Ag2As2S7 (space group C2/m) by r2SCAN meta-GGA -> heat of formation 0.18 eV atom⁻¹
Ni$_6$GeSb (space group Pmm2) by r2SCAN meta-GGA -> N(E$_F$) including spin-orbit coupling 0.64 per eV per atom
C$_{20}$H$_{13}$Br$_2$N (space group P$\bar{1}$) by TASK -> calculated direct gap E$_g$,dir 3.498 eV
La4SnSi3 (space group Cm) by r2SCAN meta-GGA -> compression modulus 64 GPa